Computed values

Sn2ZnSc2 (P4/mbm) / r2SCAN / E above hull 129 meV atom⁻¹ / E_coh 3.66 eV per atom / D(EF) 0.37 per eV per atom / unrenormalised electronic heat capacity coefficient 4.35 mJ/(mol K²) / volumetric mass density 5.93 g/cm³ / ΔHf (incl. SOC) -0.454 eV per atom
RhBa6I3Br2 (C2/m) / r2SCAN+rVV10 / E above hull 26 meV atom⁻¹ / E_coh 3.71 eV per atom / D(EF) 0.25 per eV per atom / unrenormalised electronic heat capacity coefficient 7.1 mJ/(mol K²) / volumetric mass density 5.06 g/cm³ / ΔHf (incl. SOC) -1.489 eV per atom